crystal & symmetry & system & theory & remark & result \\
\hline
Fddd InOF(011) deposited on I4/mmm Na2HgO2(001) & - & - & r²SCAN+rVV10 with HSE06 band edges & - & valence band lineup (film measured from the substrate) -1.59 eV; conduction band lineup (film measured from the substrate) -1.23 eV \\
Nb4Ge2BC & P312, No. 149 & - & MACE-MPA-0 (machine-learned potential) & - & E_form -0.6 eV/atom \\
PdPtF5 & C2/c & - & r2SCAN & - & Fermi-level density of states g(E_F) in the presence of SOC 0.13 per eV per atom \\
Sc2Hf3Ge4(001) slab & Pnma, No. 62 & - & r2SCAN & - & workfunction 3.9 eV \\
Sr6Si2ON & Fm-3m, No. 225 & - & r²SCAN+rVV10 & - & strontium 4d density of states at the Fermi energy per eV per strontium atom 0.33; silicon 3p density of states at the Fermi energy per eV per silicon atom 1.61; oxygen 2p density of states at the Fermi energy per eV per oxygen atom 0.017; nitrogen 2p density of states at the Fermi energy per eV per nitrogen atom 0.057 \\
TiCu4Al & Cmmm, No. 65 & - & r2SCAN & - & cell volume per atom 13 Å3/atom \\
glassy Zr0.82Sc0.18O1.91 & - & - & r²SCAN+rVV10 & a learned potential made the glass & phonon heat capacity C_v(500 K) in the harmonic approximation 0.573 J g⁻¹ K⁻¹; phonon heat capacity C_v(600 K) in the harmonic approximation 0.591 J g⁻¹ K⁻¹ \\
Ag2Cr3SbS8 & R-3m & at 600 K & r2SCAN & - & κ_L along a in a single 100 nm grain 1.7 W/m-K; lattice thermal conductivity along the b axis within a single 100 nm grain 1.7 W/m-K; c-axis lattice thermal conductivity of a single 100 nm grain 1.4 W/m-K \\